DFT results

MnSiON [Pca21, orthorhombic], (0 0 1)-oriented surface, outermost layer half a layer of O, subsurface MnN by r2SCAN => WF 3.98 eV
BaSrLa4O8 [Pmc21, orthorhombic], (0 1 0)-oriented surface by r2SCAN => surface energy 0.61 J/m²
MnCl2 (manganese chloride) [P-3m1, trigonal] by r2SCAN+U+rVV10 => electron eff. mass (ab plane) 1.2 m0
Zr2SnN [P63/mmc, hexagonal] by PBEsol => bulk elastic modulus 153 GPa
CsHgNpTe3 [Cmcm, orthorhombic] by r2SCAN+rVV10 => calculated band gap Eg 0.59 eV
Bi4VTe7 [P-3m1, trigonal], 300 K by r2SCAN+rVV10 => median vg of heat-carrying phonons along the κ_max direction 1.0 km s⁻¹, median lifetime of phonons carrying heat along the best-conducting direction 17 ps
PbSe [P63/mmc] by r2SCAN+rVV10 => m* of holes parallel to the (001) plane 0.18 m0, hole effective mass along the c axis 0.26 m0; vs observed: PbSe (Fm-3m): hole mass = 0.34 m_e (weighted average); PbSe (halite, Fm-3m): hole mass = 0.34 m_e
SrIrIn2Ga2 [Pmma, orthorhombic] by r2SCAN => Ir 5d electron count per atom (filled states) 8.1, occupied Ir 5d band center relative to the Fermi level -2.94 eV, In 5s electron count per atom (filled states) 1.2, occupied In 5s band center relative to the Fermi level -5.52 eV, In 5p electron count per atom (filled states) 2.3, occupied In 5p band center relative to the Fermi level -2.65 eV
La2O2(CN2) (lanthanum dioxymonocyanamide) [P-3m1, trigonal] by r2SCAN => formation enthalpy -2.33 eV atom⁻¹
Ta3Nb5 [P4/mmm] by r2SCAN => N_5d(EF) of Ta in states/(eV·Ta atom) 1.14, N_4d(EF) of Nb in states/(eV·Nb atom) 1.23
PdCuGa5 [C2/c, monoclinic] by r2SCAN => CIE 1976 lightness 88, color coordinate a* 1, CIELAB yellow-blue coordinate b* 0.00, colour coordinate C* (CIELAB) 1
Rb3Na(CO3)2 [P-3m1, trigonal] by r2SCAN => E_above_hull 13 meV/atom, E_coh per atom 4.84 eV atom⁻¹, D_calc 3.36 g/cm³
Ag2AlGaTe4 [Pc] by HSE06 => calculated lowest direct bandgap 1.503 eV
C6H5N3OS [P21], at 2 GPa by r2SCAN+D3(BJ) (remark: without LO-TO splitting) => highest phonon wavenumber at q = 0 (without LO–TO splitting) 3218 1/cm
Sc12HfAl3 [P4/mmm] by r2SCAN => TMF 370 K, paramagnetic Curie–Weiss temperature 285 K
HoCoB5O10 [P21/c, monoclinic] by r2SCAN+U shifted to the HSE06 gap => refractive index n (λ → ∞) 1.75, high-frequency dielectric constant 3.06, index of refraction n for 589 nm light 1.76, zero-frequency electronic birefringence Δn(0) 0.037, birefringence value (Δn) at λ = 589 nm 0.039, V-number 72